crystal, symmetry, functional, ρ [g cm⁻³]
La2TiPt3Ga4, P-4m2, r²SCAN, 9.99